Computed values

Within PBEsol, Ag₄Au (space group No. 87) is found to have a cell volume of 167.1 Å³ and a number of atoms in the cell of 10.

Within PBEsol, AsBi₂O₈V (space group No. 82) is found to have a unit-cell volume of 302.2 Å³ and a number of atoms in the cell of 24.

Sr4IrIn (space group C2/c) was studied in r2SCAN, where its conventional cell volume (24 atoms) equals 844.3 Å³ and its volume per atom equals 35.18 Å³.

CsKMg2As2 (space group P4mm) was studied in HSE06, where its unit cell volume equals 178.5 Å³ and its number of atoms in the cell equals 6.

Within PET-OMAD-S (machine-learned potential), HfZrMo4O16 (space group Pm) is found to have a cell volume of 394.3 Å³, a number of formula units Z of 1 and a volume per atom of 17.92 Å³.

Within SevenNet-0 (machine-learned potential), A15 Nb₃Rh is found to have a cell volume of 139.4 Å³ and a number of formula units Z of 2.

Within MACE-MPA-0 (machine-learned potential), Al₂CS (space group No. 160) is found to have a cell volume V (hexagonal axes, 12 atoms) of 187.2 Å³.

Within PBE+D3(BJ), GeLiNO (space group No. 29) is found to have a unit cell volume (16 atoms) of 175.9 Å³ and a volume per atom of 11.00 Å³.

HfN₄Nb₂Ta (space group No. 10) was studied in r2SCAN, where its unit cell volume equals 87.38 Å³, its number of formula units Z equals 1 and its volume per atom equals 10.92 Å³.

Cl₃HLi₄ (space group No. 221) was studied in PBEsol, where its unit cell volume (Z = 1) equals 119.4 Å³ and its volume per atom equals 14.92 Å³.

CdSe₂Te (space group No. 12) was studied in r2SCAN+D3(BJ), where its cell volume equals 207.6 Å³ and its number of atoms in the cell equals 8.

Ba₂GeSe₆Si (space group No. 5) was studied in LDA, where its volume of the unit cell equals 542.2 Å³ and its number of formula units Z equals 2.

AlAs₃Ga₅P₃ (space group No. 6) was studied in GFN1-xTB (tight binding), where its unit-cell volume equals 274.3 Å³, its number of atoms in the cell equals 12 and its volume per atom equals 22.86 Å³.

C₃OSn₄ (space group No. 65) was studied in PBEsol, where its volume of the unit cell equals 221.0 Å³ and its number of atoms in the cell equals 16.

TiSe2 (space group I41/amd) was studied in SevenNet-0 (machine-learned potential), where its unit cell volume equals 275.7 Å³ and its number of atoms in the cell equals 12.

orthorhombic barium vanadium sulfide was studied in r2SCAN (remark: doubtful: this method may have relaxed the cell to another structure than the given one), where its unit-cell volume equals 466.8 Å³, its number of atoms in the cell equals 20 and its volume per atom equals 23.34 Å³.